Calculated properties

DFT (PBEsol) gives Zr₂Hf₂CN₃ [#47] a lattice constant a of 3.221 Å, a lattice constant b of 4.544 Å, a lattice constant c of 6.449 Å, a density of 10.44 g/cm³ and a mean distance to the nearest neighbour of 2.266 Å.